Pd3V2Se8 (Pbam) was studied in r²SCAN, where its magnetic moment per formula unit equals 0.00 μB. TiPdIn (Cmcm) was studied in HSE (remark: other calculations of this phase find no net moment), where its magnetic moment per formula unit equals 0.81 μB. SrAg2NpCl8 (P-1) was studied in r2SCAN+U, where its magnetic moment per formula unit equals 3.0 μB. CsMnFeCl6 (P-31c) was studied in HSE (remark: not the ground state), where its magnetic moment per formula unit equals 10.00 μB.